Crystal & Space group & Method & Result \\
\hline
TmRhSn & #189 & DFT-r2SCAN & electric field gradient V$_{zz}$ at Sn -9.35 ×10²¹ V/m²; asymmetry parameter η of the Sn EFG tensor 0.87 \\
HfRh$_4$Zn$_2$Ge & #123 & DFT-r2SCAN & electric field gradient V$_{zz}$ at Ge -1.14 ×10²¹ V/m²; asymmetry parameter η of the Ge EFG tensor 0.00; abs(C$_Q$) for Ge 5.40 MHz; highest NQR transition frequency for Ge 0.899 MHz \\
SrAgZn$_2$In & #44 & DFT-r2SCAN & electric field gradient V$_{zz}$ at Sr 2.64 ×10²¹ V/m²; asymmetry parameter η of the Sr EFG tensor 0.37; abs(C$_Q$) for Sr 19.5 MHz; highest NQR transition frequency for Sr 3.21 MHz; electric field gradient V$_{zz}$ at Ag 4.52 ×10²¹ V/m²; asymmetry parameter η of the Ag EFG tensor 0.81 \\
Sr2Pt7AlAs3 & I-4m2 & DFT-r2SCAN & electric field gradient V$_{zz}$ at Sr -2.13 ×10²¹ V/m²; asymmetry parameter η of the Sr EFG tensor 0.17; abs(C$_Q$) for Sr 15.7 MHz; highest NQR transition frequency for Sr 2.61 MHz; electric field gradient V$_{zz}$ at Al -0.47 ×10²¹ V/m²; asymmetry parameter η of the Al EFG tensor 0.00 \\
MgFe$_2$F$_6$ & #58 & r²SCAN+U & electric field gradient V$_{zz}$ at Mg 0.74 ×10²¹ V/m²; asymmetry parameter η of the Mg EFG tensor 0.93; abs(C$_Q$) for Mg 3.54 MHz; highest NQR transition frequency for Mg 0.946 MHz; electric field gradient V$_{zz}$ at Fe 19.3 ×10²¹ V/m²; asymmetry parameter η of the Fe EFG tensor 0.17 \\
La6SiSb2Se3 & C2/m & r²SCAN+rVV10 & electric field gradient V$_{zz}$ at Si 0.36 ×10²¹ V/m²; asymmetry parameter η of the Si EFG tensor 0.77; electric field gradient V$_{zz}$ at Sb 1.90 ×10²¹ V/m²; asymmetry parameter η of the Sb EFG tensor 0.40; abs(C$_Q$) for Sb 25.0 MHz; highest NQR transition frequency for Sb 7.27 MHz \\
Rb$_3$AgGe$_4$ & #59 & DFT-r2SCAN & electric field gradient V$_{zz}$ at Ag -19.5 ×10²¹ V/m²; asymmetry parameter η of the Ag EFG tensor 0.09 \\
SnMoO$_2$ & #13 & r²SCAN+U+rVV10 & electric field gradient V$_{zz}$ at Sn 13.6 ×10²¹ V/m²; asymmetry parameter η of the Sn EFG tensor 0.07; electric field gradient V$_{zz}$ at Mo 3.71 ×10²¹ V/m²; asymmetry parameter η of the Mo EFG tensor 0.28; abs(C$_Q$) for Mo 1.97 MHz; highest NQR transition frequency for Mo 0.584 MHz \\
La$_6$SbP$_2$S$_3$ & #12 & r²SCAN+rVV10 & electric field gradient V$_{zz}$ at Sb -1.39 ×10²¹ V/m²; asymmetry parameter η of the Sb EFG tensor 0.99; abs(C$_Q$) for Sb 18.2 MHz; highest NQR transition frequency for Sb 4.83 MHz; electric field gradient V$_{zz}$ at P 0.53 ×10²¹ V/m²; asymmetry parameter η of the P EFG tensor 0.03 \\
stannite Cu2CdSnSe4 & I-42m & DFT-r2SCAN & electric field gradient V$_{zz}$ at Cu -0.51 ×10²¹ V/m²; asymmetry parameter η of the Cu EFG tensor 0.00; abs(C$_Q$) for Cu 2.69 MHz; highest NQR transition frequency for Cu 1.35 MHz; electric field gradient V$_{zz}$ at Cd 0.70 ×10²¹ V/m²; asymmetry parameter η of the Cd EFG tensor 0.00 \\
C$_{27}$H$_{29}$NO$_6$S & #1 & r²SCAN+rVV10 & electric field gradient V$_{zz}$ at N -11.3 ×10²¹ V/m²; asymmetry parameter η of the N EFG tensor 0.21; abs(C$_Q$) for N 5.57 MHz; highest NQR transition frequency for N 4.47 MHz; electric field gradient V$_{zz}$ at S -1.68 ×10²¹ V/m²; asymmetry parameter η of the S EFG tensor 0.47 \\
Hf$_4$Ru$_5$Al & #123 & DFT-r2SCAN & electric field gradient V$_{zz}$ at Al -1.24 ×10²¹ V/m²; asymmetry parameter η of the Al EFG tensor 0.00; abs(C$_Q$) for Al 4.41 MHz; highest NQR transition frequency for Al 1.32 MHz \\
RbOH & #36 & DFT-r2SCAN & electric field gradient V$_{zz}$ at Rb 2.11 ×10²¹ V/m²; asymmetry parameter η of the Rb EFG tensor 0.31; abs(C$_Q$) for Rb 6.80 MHz; highest NQR transition frequency for Rb 3.45 MHz; electric field gradient V$_{zz}$ at O 12.3 ×10²¹ V/m²; asymmetry parameter η of the O EFG tensor 0.04 \\
Ba$_2$Sr$_5$Bi$_3$O$_2$ & #139 & r²SCAN+rVV10 & electric field gradient V$_{zz}$ at Ba 5.97 ×10²¹ V/m²; asymmetry parameter η of the Ba EFG tensor 0.00; abs(C$_Q$) for Ba 34.0 MHz; highest NQR transition frequency for Ba 17.0 MHz; electric field gradient V$_{zz}$ at O 0.64 ×10²¹ V/m²; asymmetry parameter η of the O EFG tensor 0.00 \\
C$_{12}$H$_{16}$CoN$_6$O$_2$S$_2$ & #2 & r²SCAN+rVV10 & electric field gradient V$_{zz}$ at Co -13.9 ×10²¹ V/m²; asymmetry parameter η of the Co EFG tensor 0.63; abs(C$_Q$) for Co 142 MHz; highest NQR transition frequency for Co 29.1 MHz; electric field gradient V$_{zz}$ at O -14.1 ×10²¹ V/m²; asymmetry parameter η of the O EFG tensor 0.63 \\
Ca$_2$Ni$_4$Ge$_3$ & #64 & DFT-r2SCAN & electric field gradient V$_{zz}$ at Ca 1.13 ×10²¹ V/m²; asymmetry parameter η of the Ca EFG tensor 0.86; abs(C$_Q$) for Ca 1.11 MHz; highest NQR transition frequency for Ca 0.220 MHz \\